Simulation summary

- trigonal Ga4Al2AsSb5 in P3m1, no. 156: DFT (LDA) unit-cell volume (12 atoms) 326.5 Å³